Task: estimate the PBEsol result for ZrO2: monoclinic ZrO2 with 1 N, 1 Ti and 1 H added, and 1 Zr removed, in charge state −2, structure 836cb4.
Answer: total energy change from the initial state -2.39 eV

Q: What does PBEsol give for Si: the Si(001) surface with 1 Ga and 3 H added, structure 3bad0c?
A: The total energy change from the initial state is -0.40 eV.

Task: estimate the PBEsol result for Al2O3: α-Al2O3 with 1 Hf and 1 Mg added, and 3 Al removed, in charge state −1, structure 9125c4.
Answer: total energy change from the initial state -0.20 eV

Q: What does PBEsol give for Ge: germanium with 1 F and 1 Ge added, in charge state +1, structure b1667c?
A: The total energy change from the initial state is -0.04 eV.

Task: estimate the DFT-r2SCAN result for MoTe2: monolayer MoTe2 with 3 Mo added, structure 429b9e.
Answer: total energy change from the initial state -0.57 eV

Task: estimate the PBEsol result for HfO2: polar orthorhombic HfO2 with 1 O, 1 Si, 1 Y and 1 H added, and 2 Hf removed, in charge state −2, structure 3add8c.
Answer: total energy change from the initial state 0.13 eV

Task: estimate the PBEsol result for WSe2: monolayer WSe2 with 2 O added and 1 Se removed, structure 64de3f.
Answer: total energy change from the initial state -0.22 eV

Q: What does PBEsol give for GaN: GaN with 1 C, 1 Ga and 1 O added, and 2 N removed, in charge state +1, structure e2a9e6?
A: The total energy change from the initial state is -0.18 eV.

Task: estimate the DFT-r2SCAN result for SiC: 4H-SiC with 3 C removed, structure 090b35.
Answer: total energy change from the initial state -0.26 eV

Q: What does PBEsol give for TiN: the TiN(001) surface with 2 O and 1 H added, and 1 N removed, structure 94483c?
A: The total energy change from the initial state is -0.55 eV.

Task: estimate the DFT-r2SCAN result for InP: InP with 2 N added, and 2 In and 1 P removed, structure c5a372.
Answer: total energy change from the initial state -2.04 eV

Task: estimate the PBEsol result for SiO2: α-quartz with 1 B added, and 1 O and 1 Si removed, in charge state −1, structure baf008.
Answer: total energy change from the initial state -4.18 eV

Task: estimate the DFT-r2SCAN result for AlN: AlN with 1 Ge added, and 1 Al and 2 N removed, in charge state −1, structure 6c3cfd.
Answer: total energy change from the initial state -1.72 eV

Task: estimate the PBEsol result for MoSe2: monolayer MoSe2 with 1 F, 2 Mo, 1 O and 2 H added, structure 95dfd4.
Answer: total energy change from the initial state -1.54 eV

Q: What does PBEsol give for BN: monolayer hexagonal BN with 2 C and 1 Si added, and 1 B and 1 N removed, structure b9b36c?
A: The total energy change from the initial state is -0.94 eV.

Q: What does PBEsol give for WS2: monolayer WS2 with 3 W removed, structure 896df9?
A: The total energy change from the initial state is -0.13 eV.

Q: What does PBEsol give for MoS2: monolayer MoS2 with 1 Ni and 3 O added, structure 705dd3?
A: The total energy change from the initial state is 0.34 eV.